DFT results

Task: estimate the r²SCAN result for AgPdO2 (Pmmm) (remark: doubtful: two programs disagree under PBEsol).
Answer: average distance from the Pd site to its 4 nearest neighbors 2.009 Å